r²SCAN with spin–orbit coupling gives Ba2Sr2P2O in I4/mmm, no. 139 (remark: The undoped crystal's own electrons and holes change the coefficient by 10 μV/K or more up to 10¹⁸ per cm³ at 900 K, and the second set's often at heavier doping and lower temperature too. Those values hang on the gap, and on giving electrons and holes the same relaxation time. r2SCAN usually makes a gap too narrow. HSE06 gives these bands a gap of 1.19 eV) a σ_aa/τ at zero doping and T = 600 K of 0.0011 ×10¹⁸ per Ω m s, a σ_aa/τ at zero doping and T = 900 K of 0.037 ×10¹⁸ per Ω m s, a c-axis electrical conductivity per relaxation time σ/τ of the undoped material at 600 K of 0.00024 ×10¹⁸ per Ω m s and a c-axis electrical conductivity per relaxation time σ/τ of the undoped material at 900 K of 0.0079 ×10¹⁸ per Ω m s.
DFT-r2SCAN predicts that Sr2ZnGa3Al4 in P-4m2, no. 115 has a mean Sr Bader volume of 19.2 Å³, a mean Zn Bader volume of 22.6 Å³, a mean Ga Bader volume of 29.8 Å³ and a mean Al Bader volume of 14.8 Å³.
r²SCAN+rVV10 gives Ga(010) on top of Si3N4(10−10) (β-silicon nitride type) an interlayer distance at the interface of 2.01 angstrom.
DFT-r2SCAN predicts that La3Ge2Si2 in C2/m, no. 12 has a theoretical energy gap of 0.00 eV.
DFT-r2SCAN gives YZn3Ga in I4mm, no. 107 an unscreened free-electron (Drude) plasma energy of 6.13 eV, a minimum unscreened plasma energy over polarizations of 5.82 eV, a first (lowest) plasmon energy of 13.40 eV, a plasmonic quality factor −ε_1/ε_2 at 633 nm of 0.01, a solar absorptance of an opaque sample of 39 % and a visible light transmission (VLT) through a 10 nm film of 29 %.
DFT-r2SCAN predicts that a dilute Au dopant in hcp Ru (remark: it replaces Ru) has an E_sol relative to the pure solute element of 1.36 eV, a ΔH_sol at saturation of 1.36 eV, a volume difference relative to the pure host of 3.4 Å³ per solute atom and a strongest impurity–vacancy binding energy (vacancy on a neighbouring site) of 0.43 eV.
DFT-r2SCAN gives Cs2LiBiCl6 in Fm-3m, no. 225 a theoretical min. direct gap of 4.414 eV.
DFT-r2SCAN gives Sc4BBr2Cl3 in C2/m, no. 12 an avg. Bader charge (Sc) of 1.61 e, an avg. Bader charge (B) of -2.48 e, an avg. Bader charge (Br) of -0.77 e and an avg. Bader charge (Cl) of -0.80 e.
r²SCAN and r²SCAN+rVV10 predicts that C4H4AgF4N2NbO in Cmce, no. 64 has a static k value of 7.2.
r²SCAN with HSE06 band edges gives the point defect Mg_Al in CuAlTeSe in Cc, no. 9 (under the most favorable growth conditions for the defect) a charge-state 0 formation energy (E_F at the VB maximum) of 1.20 eV and a charge-state -1 formation energy (E_F at the VB maximum) of 1.27 eV.
DFT-r2SCAN predicts that ErCuAl in P-62m, no. 189 has a hyperbolic bandwidth of 0.00 eV and an average imaginary part of the interband relative permittivity (800–2500 nm) of 32.
DFT-r2SCAN predicts that LaIrIn4 in Cmcm, no. 63 has a bandgap calculated with spin–orbit coupling (SOC) of 0.00 eV.